DFT results

monoclinic GdK3F6 (P2_1/c, no. 14) by HSE06 → unit cell volume (20 atoms) 389.2 Å³
hexagonal DyLiS2 (P6_3mc, no. 186) by vdW-DF3-opt2 → unit cell volume (Z = 2) 160.0 Å³